Simulation summary

r²SCAN+U run on MgNiPt2O6 in Cmmm, no. 65 finished: vibrational Helmholtz free energy at 50 K = 77 meV per atom, vibrational Helmholtz free energy at 100 K = 76 meV per atom, vibrational Helmholtz free energy at 200 K = 70 meV per atom, vibrational Helmholtz free energy at 298 K = 57 meV per atom, vibrational Helmholtz free energy at 600 K = -17 meV per atom, vibrational Helmholtz free energy at 1000 K = -170 meV per atom
r²SCAN run on CsLuW2O8 in P2/c, no. 13 finished: vibrational Helmholtz free energy at 50 K = 66 meV per atom, vibrational Helmholtz free energy at 100 K = 63 meV per atom, vibrational Helmholtz free energy at 200 K = 50 meV per atom, vibrational Helmholtz free energy at 298 K = 30 meV per atom, vibrational Helmholtz free energy at 600 K = -69 meV per atom, vibrational Helmholtz free energy at 1000 K = -255 meV per atom
r²SCAN+rVV10 run on SrCa8As6 in R-3 finished: vibrational Helmholtz free energy at 50 K = 27 meV per atom, vibrational Helmholtz free energy at 100 K = 23 meV per atom, vibrational Helmholtz free energy at 200 K = 2 meV per atom, vibrational Helmholtz free energy at 298 K = -30 meV per atom, vibrational Helmholtz free energy at 600 K = -172 meV per atom, vibrational Helmholtz free energy at 1000 K = -420 meV per atom
r²SCAN+rVV10 run on GeTeSe in C2/m, no. 12 finished: vibrational Helmholtz free energy at 50 K = 23 meV per atom, vibrational Helmholtz free energy at 100 K = 15 meV per atom, vibrational Helmholtz free energy at 200 K = -12 meV per atom, vibrational Helmholtz free energy at 298 K = -51 meV per atom, vibrational Helmholtz free energy at 600 K = -214 meV per atom, vibrational Helmholtz free energy at 1000 K = -490 meV per atom
r²SCAN+rVV10 run on ordered Mg0.5Zn0.5Se in P-4m2, no. 115 finished: vibrational Helmholtz free energy at 50 K = 32 meV per atom, vibrational Helmholtz free energy at 100 K = 27 meV per atom, vibrational Helmholtz free energy at 200 K = 7 meV per atom, vibrational Helmholtz free energy at 298 K = -23 meV per atom, vibrational Helmholtz free energy at 600 K = -159 meV per atom, vibrational Helmholtz free energy at 1000 K = -399 meV per atom
r²SCAN+rVV10 run on ordered In0.2Ga0.8Sb in R3m, no. 160 finished: vibrational Helmholtz free energy at 50 K = 25 meV per atom, vibrational Helmholtz free energy at 100 K = 19 meV per atom, vibrational Helmholtz free energy at 298 K = -42 meV per atom, vibrational Helmholtz free energy at 600 K = -195 meV per atom, vibrational Helmholtz free energy at 1000 K = -458 meV per atom
r²SCAN+U run on ZnIn2VO6 in P1, no. 1 finished: vibrational Helmholtz free energy at 50 K = 64 meV per atom, vibrational Helmholtz free energy at 100 K = 62 meV per atom, vibrational Helmholtz free energy at 200 K = 53 meV per atom, vibrational Helmholtz free energy at 298 K = 36 meV per atom, vibrational Helmholtz free energy at 600 K = -52 meV per atom, vibrational Helmholtz free energy at 1000 K = -225 meV per atom
r²SCAN+U run on AgFeF5 in C2/c, no. 15 finished: vibrational Helmholtz free energy at 50 K = 47 meV per atom, vibrational Helmholtz free energy at 100 K = 45 meV per atom, vibrational Helmholtz free energy at 200 K = 30 meV per atom, vibrational Helmholtz free energy at 298 K = 6 meV per atom, vibrational Helmholtz free energy at 600 K = -106 meV per atom, vibrational Helmholtz free energy at 1000 K = -312 meV per atom
r²SCAN run on Pd4Se in P-42_1c, no. 114 finished: vibrational Helmholtz free energy at 50 K = 23 meV per atom, vibrational Helmholtz free energy at 100 K = 18 meV per atom, vibrational Helmholtz free energy at 200 K = -6 meV per atom, vibrational Helmholtz free energy at 298 K = -42 meV per atom, vibrational Helmholtz free energy at 600 K = -196 meV per atom, vibrational Helmholtz free energy at 1000 K = -459 meV per atom
r²SCAN run on Sr2In2O5 in C2/m, no. 12 finished: vibrational Helmholtz free energy at 50 K = 51 meV per atom, vibrational Helmholtz free energy at 100 K = 49 meV per atom, vibrational Helmholtz free energy at 200 K = 37 meV per atom, vibrational Helmholtz free energy at 298 K = 16 meV per atom, vibrational Helmholtz free energy at 600 K = -87 meV per atom, vibrational Helmholtz free energy at 1000 K = -280 meV per atom
r²SCAN run on Ba3InCl3F6 in P6_3/m, no. 176 finished: vibrational Helmholtz free energy at 50 K = 35 meV per atom, vibrational Helmholtz free energy at 100 K = 31 meV per atom, vibrational Helmholtz free energy at 200 K = 12 meV per atom, vibrational Helmholtz free energy at 298 K = -17 meV per atom, vibrational Helmholtz free energy at 600 K = -148 meV per atom, vibrational Helmholtz free energy at 1000 K = -381 meV per atom
r²SCAN run on BaRu2O8 in C2/m finished: vibrational Helmholtz free energy at 50 K = 60 meV per atom, vibrational Helmholtz free energy at 100 K = 56 meV per atom, vibrational Helmholtz free energy at 200 K = 37 meV per atom, vibrational Helmholtz free energy at 298 K = 11 meV per atom, vibrational Helmholtz free energy at 600 K = -107 meV per atom, vibrational Helmholtz free energy at 1000 K = -319 meV per atom
r²SCAN run on K2H7P3O9 in P-1 finished: vibrational Helmholtz free energy at 50 K = 148 meV per atom, vibrational Helmholtz free energy at 100 K = 146 meV per atom, vibrational Helmholtz free energy at 200 K = 136 meV per atom, vibrational Helmholtz free energy at 298 K = 121 meV per atom, vibrational Helmholtz free energy at 600 K = 49 meV per atom, vibrational Helmholtz free energy at 1000 K = -89 meV per atom
r²SCAN+rVV10 run on delta-CsPbI3 in Pnma finished: vibrational Helmholtz free energy at 50 K = 8 meV per atom, vibrational Helmholtz free energy at 100 K = -5 meV per atom, vibrational Helmholtz free energy at 200 K = -47 meV per atom, vibrational Helmholtz free energy at 298 K = -102 meV per atom, vibrational Helmholtz free energy at 600 K = -313 meV per atom, vibrational Helmholtz free energy at 1000 K = -654 meV per atom
r²SCAN+rVV10 run on NaClO2·3H2O in P-1, no. 2 finished: vibrational Helmholtz free energy at 50 K = 178 meV per atom, vibrational Helmholtz free energy at 100 K = 176 meV per atom, vibrational Helmholtz free energy at 200 K = 167 meV per atom, vibrational Helmholtz free energy at 298 K = 153 meV per atom, vibrational Helmholtz free energy at 600 K = 81 meV per atom, vibrational Helmholtz free energy at 1000 K = -57 meV per atom
r²SCAN run on aluminium cyclohexaphosphate (AlP3O9) finished: vibrational Helmholtz free energy at 50 K = 106 meV per atom, vibrational Helmholtz free energy at 100 K = 105 meV per atom, vibrational Helmholtz free energy at 200 K = 100 meV per atom, vibrational Helmholtz free energy at 298 K = 89 meV per atom, vibrational Helmholtz free energy at 600 K = 27 meV per atom, vibrational Helmholtz free energy at 1000 K = -105 meV per atom
r²SCAN+rVV10 run on germanium diphosphide in Pbam, no. 55 finished: vibrational Helmholtz free energy at 50 K = 47 meV per atom, vibrational Helmholtz free energy at 100 K = 45 meV per atom, vibrational Helmholtz free energy at 200 K = 32 meV per atom, vibrational Helmholtz free energy at 298 K = 11 meV per atom, vibrational Helmholtz free energy at 600 K = -96 meV per atom, vibrational Helmholtz free energy at 1000 K = -294 meV per atom
r²SCAN run on Ba(NH3)(BH4)2 in Pnma, no. 62 finished: vibrational Helmholtz free energy at 50 K = 211 meV per atom, vibrational Helmholtz free energy at 100 K = 209 meV per atom, vibrational Helmholtz free energy at 200 K = 202 meV per atom, vibrational Helmholtz free energy at 298 K = 191 meV per atom, vibrational Helmholtz free energy at 600 K = 135 meV per atom, vibrational Helmholtz free energy at 1000 K = 24 meV per atom
r²SCAN run on Nb2CP in P6_3/mmc, no. 194 finished: vibrational Helmholtz free energy at 50 K = 60 meV per atom, vibrational Helmholtz free energy at 100 K = 58 meV per atom, vibrational Helmholtz free energy at 200 K = 50 meV per atom, vibrational Helmholtz free energy at 298 K = 33 meV per atom, vibrational Helmholtz free energy at 600 K = -56 meV per atom, vibrational Helmholtz free energy at 1000 K = -231 meV per atom
r²SCAN run on LaAu2Si2 in I4/mmm, no. 139 finished: vibrational Helmholtz free energy at 50 K = 28 meV per atom, vibrational Helmholtz free energy at 100 K = 22 meV per atom, vibrational Helmholtz free energy at 200 K = -2 meV per atom, vibrational Helmholtz free energy at 298 K = -37 meV per atom, vibrational Helmholtz free energy at 600 K = -188 meV per atom, vibrational Helmholtz free energy at 1000 K = -446 meV per atom
r²SCAN run on Ca2GeO4 in Fddd finished: vibrational Helmholtz free energy at 50 K = 65 meV per atom, vibrational Helmholtz free energy at 100 K = 64 meV per atom, vibrational Helmholtz free energy at 200 K = 55 meV per atom, vibrational Helmholtz free energy at 298 K = 38 meV per atom, vibrational Helmholtz free energy at 600 K = -49 meV per atom, vibrational Helmholtz free energy at 1000 K = -220 meV per atom
r²SCAN run on Y5Ir2O12 in C2/m, no. 12 finished: vibrational Helmholtz free energy at 50 K = 62 meV per atom, vibrational Helmholtz free energy at 100 K = 61 meV per atom, vibrational Helmholtz free energy at 200 K = 52 meV per atom, vibrational Helmholtz free energy at 298 K = 35 meV per atom, vibrational Helmholtz free energy at 600 K = -54 meV per atom, vibrational Helmholtz free energy at 1000 K = -227 meV per atom
r²SCAN+rVV10 run on dicesium cerium hexachloride in P-3m1, no. 164 finished: vibrational Helmholtz free energy at 50 K = 21 meV per atom, vibrational Helmholtz free energy at 100 K = 13 meV per atom, vibrational Helmholtz free energy at 200 K = -17 meV per atom, vibrational Helmholtz free energy at 298 K = -58 meV per atom, vibrational Helmholtz free energy at 600 K = -227 meV per atom, vibrational Helmholtz free energy at 1000 K = -511 meV per atom
r²SCAN run on Rb2LiVO4 in Cmc21 finished: vibrational Helmholtz free energy at 50 K = 60 meV per atom, vibrational Helmholtz free energy at 100 K = 57 meV per atom, vibrational Helmholtz free energy at 200 K = 41 meV per atom, vibrational Helmholtz free energy at 298 K = 17 meV per atom, vibrational Helmholtz free energy at 600 K = -93 meV per atom, vibrational Helmholtz free energy at 1000 K = -293 meV per atom